Simulation summary

crystal & symmetry & method & width of hyperbolic range [eV] & mean interband ε2 from 800 to 2500 nm \\
\hline
CaCu$_2$Si$_2$ & P4/nmm & r2SCAN & 0.00 & 22 \\
SrZn$_3$ & Pnma & r2SCAN & 0.00 & 50 \\
V$_2$Rh$_3$Pd & Cmmm & r2SCAN & 0.00 & 70 \\
Sr2Pd4AuGe3 & P-4m2 & r2SCAN & 0.00 & 34 \\
Ta8WMo2 & C2/m & r2SCAN & 0.00 & 40 \\
CaPd$_2$Sn$_2$ & C2/m & r2SCAN & 0.00 & 25 \\
MgZrIr$_2$ & P4/mmm & r2SCAN & 0.00 & 40 \\
CaAuGaAl & Cmc2$_1$ & r2SCAN & 0.00 & 25 \\